## tetragonal erbium disilicide
DFT-r2SCAN results
real part ε1 of the complex permittivity for 633 nm light: -8.9
imaginary part of the dielectric function at 633 nm: 24

## chromium phosphide (100) (space group I4_1md, no. 109), thickness t = 7.5 Å
DFT-PBEsol results
remark: doubtful
near-Fermi-level density of states (DOS, window half-width ≈ 0.2 eV): 0.701 states/eV per atom
spin polarisation in the vicinity of the Fermi level: 14.70 %
largest atomic spin magnetic moment: 2.639 μ_B

## LiGaW2O8 (space group P2/c, no. 13), substitutional nitrogen impurity at the oxygen site (N_O), Wyckoff position 4g (0.39, 0.12, 0.91)
DFT-HSE06 results
remark: further charges may be stable
trap level Et − Ev (0/-): 1.95 eV
trap depth Ec − Et (0/-): 2.73 eV

## RbGdSeS (space group R3m, no. 160)
r2SCAN+rVV10 results
mean atomic spin moment of gadolinium including its induced spin density: 7 μ_B

## K2Li2SnTe4 (space group Fmm2), (110) surface, 8.6 Å film
DFT (LDA) results
remark: doubtful: it includes the strain energy of another functional's geometry
surface energy per unit area: 0.33 J/m^2

## PbLaBr5 (space group P2_1/m, no. 11)
r2SCAN+rVV10 results
number of 6s electrons per lead atom in filled states: 2.0
VBM-referenced center of mass of the occupied Pb 6s partial DOS: -6.15 eV
number of 6p electrons per lead atom in filled states: 1.4
number of 5d electrons per lanthanum atom in filled states: 1.7
number of 4f electrons per lanthanum atom in filled states: 0.2
VBM-referenced center of mass of the occupied La 4f partial DOS: -1.19 eV

## CsZn2(BO3)Cl2 (space group R32, no. 155)
DFT-r2SCAN results
conduction-band density-of-states effective mass: 0.49 m₀
effective density of states for electrons at T = 300 K: 8.7e+18 cm⁻³
gap to the next-higher conduction band: 2.19 eV
hole effective mass mh*: 2.2 m₀
valence-band density-of-states effective mass: 5.5 m₀
effective density of states for holes at T = 300 K: 3.2e+20 cm⁻³

## CaLa2Zn (space group P4/mmm, no. 123), neutral vacancy on the zinc sublattice (V_Zn), supercell size: 32 atoms
DFT-PBEsol results
near-Fermi-level density of states (DOS, window half-width ≈ 0.4 eV): 1.288 states/eV per atom

## Ta3Nb2Ni (space group Cmmm, no. 65)
DFT-r2SCAN results
density: 13.01 g/cm3
average nearest-neighbour interatomic distance: 2.723 Å
length of lattice vector a: 4.564 Å
b-axis length: 13.30 Å
unit-cell parameter c: 3.310 Å
⟨dNN⟩ (Nb site, 14-fold coordination): 2.990 Å

## rhombohedral cadmium chloride (0001)/rhombohedral potassium lutetium sulfide (0001) junction
r2SCAN+rVV10 with HSE06 band edges results
band offset VBM(CdCl2) − VBM(KLuS2): -4.35 eV
band offset CBM(CdCl2) − CBM(KLuS2): -2.77 eV

## BaCa2Te3 (space group P-3m1, no. 164)
r2SCAN+rVV10 results
atomic volume: 35.5 Å^3/atom

## B4 magnesium selenide, -2.25% [11-20] uniaxial strain
DFT-HSE06 results
length of lattice vector a: 4.228 Å
unit-cell parameter c: 6.845 Å
density: 3.289 g/cm3
average nearest-neighbour interatomic distance: 2.562 Å
minimum first-shell coordination distance d_min of Se: 2.562 Å
maximum first-shell bond length around selenium: 2.578 Å
lab value: unstrained MgSe (cubic): density = 4.2 g/cm³; unstrained MgSe (hexagonal, P63mc): a = 4.145, c = 6.723 Å